formula; symmetry; method; remark; net moment per formula unit [μB]
rhombohedral Ni9ScMg2; R-3m, rhombohedral; MS1; -; 2.89
rhombohedral Bi3In3Hf12Cs; R-3m, rhombohedral; r²SCAN+rVV10; -; 0.00
HgInGaS4; I-4; r²SCAN+rVV10; -; 0.00
orthorhombic Ga2La3Ca; Pmc21, orthorhombic; r2SCAN; -; 0.71
cubic GaAu2Mn; Fm-3m, cubic; LDA+SOC; another spin order may be lower; 3.86
monoclinic Rh2MnSeO8; P2/m, monoclinic; OFR2; another spin order may be lower; 2.80
cubic TlZr3C; Pm-3m, cubic; r2SCAN; -; 0.00
RbCrCl3; Cmcm; r²SCAN+U+rVV10; -; 0.00
monoclinic V2NiMnO7; C2, monoclinic; HSE12; not the ground state; 7.00
NiSeS; Pmn21; r²SCAN+rVV10; -; 0.00
monoclinic Na3LuSi2O8H2; C2/c, monoclinic; r2SCAN; -; 0.00
monoclinic In2BaP2; P21/m, monoclinic; r²SCAN+rVV10; -; 0.00